Calculated properties

r²SCAN gives Nb4Fe4BeAl15 (space group P-4m2) a cell volume V of 348.5 Å³ and a number of atoms in the cell of 24. r²SCAN gives chalcopyrite-type ZnSiP2 a cell volume V of 302.6 Å³ and a number of formula units Z of 4.